Simulation summary

Formula	Space group	Functional	Total spin moment per formula unit [μB]
rhombohedral AcNaPo₂	No. 166	r2SCAN+rVV10	0.00
tetragonal SnZn₂SiN₄	No. 82	r2SCAN+rVV10	0.00